DFT results

potassium tetrafluoroargentate in I4/mcm | r2SCAN | nearest neighbours (Ag–F): 1.92 Å | nearest neighbours (K–F): 2.68 Å